Calculated properties

compound	space group	functional	result
Co2Ni8Rh	C2/m, no. 12	DFT (r2SCAN)	magnetization 1.03 T; spin polarization at E_F -71 %
Mn2SiO5	Pnnm, no. 58	r²SCAN+U	m_e* along c 7.5 m_0; electron mass parallel to the a-axis 11 m_0; electron m* (∥ b) 30 m_0